First-principles data

La8Bi2Te4SeS (C2/m)
functional: r2SCAN
⟨dNN⟩ (Bi site, 6-fold coordination): 3.220 Å